First-principles data

formula, symmetry, method, result
tetragonal Cu1 Ni1 Pd4, P4/mmm, DFT (r2SCAN), volume of the conventional unit cell (Z = 1) 82.32 Å³
trigonal Cl1 Hg2 P1, P3m1, optB88-vdW, cell volume 117.1 Å³; number of formula units Z 1